We ran r²SCAN+rVV10 on P63/mmc AuSn(10-10) on Cmcm BaPdS2(110) (remark: this method failed a lab check: work of separation) and found that its ideal work of separation (W_sep) is 0.73 J/m2.
We ran r²SCAN+rVV10 on Au(110) (Fm-3m) deposited on SrIn2P2(10-10) (P6_3/mmc) (remark: this method failed a lab check: work of separation) and found that its ideal work of separation (W_sep) is 1.33 J/m2.
When YbIn(110) (Pm-3m) deposited on ZnGa2Se4(100) (I-4) is calculated with r²SCAN+rVV10 (remark: this method failed a lab check: work of separation), the ideal work of separation (W_sep) is 1.07 J/m2.
We ran r²SCAN+rVV10 on F-43m AlP(110) on Fm-3m CaF2(110), fit 4 and found that its ideal work of separation (W_sep) is 0.842 J/m2, its smallest cross-interface atomic separation is 1.75 angstrom and its interface dipole Δ is 2.39 eV.
We ran r²SCAN+rVV10 on Sr2Ru3O10(100) (C2/m) deposited on ZrPtGe(001) (Pnma) and found that its ideal work of separation (W_sep) is 3.18 J/m2, its smallest cross-interface atomic separation is 1.98 angstrom and its ΔΦ (Sr2Ru3O10 relative to ZrPtGe) is 0.17 eV.
We ran r²SCAN+rVV10 on SrMg2As2(0001) (P-3m1) deposited on AlSb(111)A (F-43m), fit 2 and found that its ideal work of separation (W_sep) is 1.16 J/m2, its smallest cross-interface atomic separation is 2.65 angstrom and its interface dipole Δ is -1.04 eV.
We ran r²SCAN+rVV10 on ZrO2(110) (Fm-3m) deposited on CsBr(110) (Pm-3m) and found that its ideal work of separation (W_sep) is 0.547 J/m2, its smallest cross-interface atomic separation is 3.03 angstrom and its interface dipole Δ is 0.817 eV.
When P63mc GaN(10-10) on I41/amd TaBO4(110) is calculated with r²SCAN+rVV10, the ideal work of separation (W_sep) is 1.12 J/m2 and the smallest cross-interface atomic separation is 2.00 angstrom.
We ran r²SCAN+rVV10 on Sb2Te3(0001) (R-3m) deposited on MnS(100) (Fm-3m) and found that its ideal work of separation (W_sep) is 0.40 J/m2, its smallest cross-interface atomic separation is 3.29 angstrom and its interface dipole Δ is -0.18 eV.
We ran r²SCAN+rVV10 on PbI2(0001) (P6_3mc) [4H polytype] deposited on CsCl(110) (Pm-3m) and found that its ideal work of separation (W_sep) is 0.172 J/m2, its smallest cross-interface atomic separation is 3.67 angstrom and its interface dipole Δ is 0.130 eV.
When Li3Sb(111) (Fm-3m) deposited on Al2O3(01-12) (R-3c), fit 2 is calculated with r²SCAN+rVV10, the ideal work of separation (W_sep) is 1.09 J/m2, the smallest cross-interface atomic separation is 1.85 angstrom and the interface dipole Δ is -0.134 eV.
We ran r²SCAN+rVV10 on Be2C(111) (Fm-3m) deposited on Ge(111) (Fd-3m) and found that its ideal work of separation (W_sep) is 0.935 J/m2, its smallest cross-interface atomic separation is 2.24 angstrom and its interface dipole Δ is -1.57 eV.
We ran r²SCAN+rVV10 on Ag2GeS3(110) (Cmc2_1) deposited on Na4OI2(001) (I4/mmm) and found that its ideal work of separation (W_sep) is 0.389 J/m2, its smallest cross-interface atomic separation is 2.76 angstrom and its interface dipole Δ is 1.10 eV.
We ran r²SCAN+rVV10 on RbErO2(10-11) (R-3m) deposited on MgGeP2(110) (I-42d) and found that its ideal work of separation (W_sep) is 1.13 J/m2, its smallest cross-interface atomic separation is 1.91 angstrom and its interface dipole Δ is -4.53 eV.
When P4mm BaTiO3(100) on P42/mnm MgF2(100) is calculated with r²SCAN+rVV10, the ideal work of separation (W_sep) is 0.74 J/m2, the smallest cross-interface atomic separation is 1.96 angstrom and the interface dipole Δ is -0.92 eV.
We ran r²SCAN+rVV10 on TiSi2(111) (Fddd) deposited on SnO2(110) (P4_2/mnm) (remark: this method failed a lab check: work of separation) and found that its ideal work of separation (W_sep) is 1.54 J/m2.
When PrSF(001) (P4/nmm) deposited on Ba4Sb2O(001) (I4/mmm) is calculated with r²SCAN+rVV10, the ideal work of separation (W_sep) is 0.44 J/m2, the smallest cross-interface atomic separation is 3.06 angstrom and the interface dipole Δ is 0.53 eV.
We ran r²SCAN+rVV10 on P42/mnm MoO2(100) on R-3 CaSnO3(0001) (remark: this method failed a lab check: work of separation) and found that its ideal work of separation (W_sep) is 0.58 J/m2.
We ran r²SCAN+rVV10 on RbLuS2(10-14) (R-3m) deposited on BaMg2Sb2(10-11) (P-3m1) and found that its ideal work of separation (W_sep) is 0.447 J/m2, its smallest cross-interface atomic separation is 2.48 angstrom and its interface dipole Δ is -0.680 eV.
We ran r²SCAN+rVV10 on Zn2SnO4(010) (Imma) [spinel (110)] deposited on BAs(110) (F-43m) and found that its ideal work of separation (W_sep) is 2.69 J/m2, its smallest cross-interface atomic separation is 1.40 angstrom and its interface dipole Δ is -0.970 eV.
When BaTiO3(110) (P4mm) deposited on LaInO3(100) (Pnma) is calculated with r²SCAN+rVV10, the ideal work of separation (W_sep) is 2.59 J/m2, the smallest cross-interface atomic separation is 1.91 angstrom and the interface dipole Δ is 0.09 eV.
We ran r²SCAN+rVV10 on Ag3Sn(100) (Pmmn) deposited on Cu2O(111) (Pn-3m) (remark: this method failed a lab check: work of separation) and found that its ideal work of separation (W_sep) is 1.52 J/m2.
We ran r²SCAN+rVV10 on GaP(100) (F-43m) deposited on Bi2TeO6(010) (Cmce) and found that its ideal work of separation (W_sep) is 2.12 J/m2, its smallest cross-interface atomic separation is 1.93 angstrom and its interface dipole Δ is 0.77 eV.
When Ta(110) (Im-3m) deposited on BaNiO3(11-20) (P6_3/mmc) is calculated with r²SCAN+rVV10 (remark: this method failed a lab check: work of separation), the ideal work of separation (W_sep) is 5.15 J/m2.
We ran r²SCAN+rVV10 on Ar(100) (Fm-3m) deposited on AgCuS(010) (Cmcm) and found that its ideal work of separation (W_sep) is 0.17 J/m2, its smallest cross-interface atomic separation is 3.41 angstrom and its interface dipole Δ is -0.30 eV.
We ran r²SCAN+rVV10 on BaF2(111) (Fm-3m) deposited on CuPN2(100) (I-42d) and found that its ideal work of separation (W_sep) is 0.605 J/m2, its smallest cross-interface atomic separation is 1.96 angstrom and its interface dipole Δ is -1.13 eV.
We ran r²SCAN+rVV10 on Pt(100) (Fm-3m) deposited on HfO2(111) (P2_1/c), fit 2 (remark: this method failed a lab check: work of separation) and found that its ideal work of separation (W_sep) is 1.45 J/m2.
When Fm-3m GeTe(100) on R-3m CuGaO2(01-12) is calculated with r²SCAN+rVV10, the ideal work of separation (W_sep) is 0.590 J/m2, the smallest cross-interface atomic separation is 3.03 angstrom and the interface dipole Δ is -0.326 eV.
When SiO2(001) (P4_12_12) deposited on HfZrO4(001) (P2_1) [ferroelectric hafnia (100)] is calculated with r²SCAN+rVV10, the ideal work of separation (W_sep) is 3.19 J/m2, the smallest cross-interface atomic separation is 1.64 angstrom and the interface dipole Δ is 1.36 eV.
We ran r²SCAN+rVV10 on Pnma Ca2GeO4(010) on Fm-3m CaF2(110) and found that its ideal work of separation (W_sep) is 1.10 J/m2, its smallest cross-interface atomic separation is 2.21 angstrom and its interface dipole Δ is 0.605 eV.
When Zr(0001) on ThO2(110) (fluorite structure) is calculated with r²SCAN+rVV10 (remark: this method failed a lab check: a work of adhesion's change between two substrates), the separation work is 1.68 J/m2, the Wad (capped at 2γ_metal) is 1.68 J/m2 and the contact angle (CA) is 97.9 °.
When PdCoO2(0001) (R-3m) deposited on CdAs2O6(10-12) (P-31m) is calculated with r²SCAN+rVV10 (remark: this method failed a lab check: work of separation), the ideal work of separation (W_sep) is 2.33 J/m2.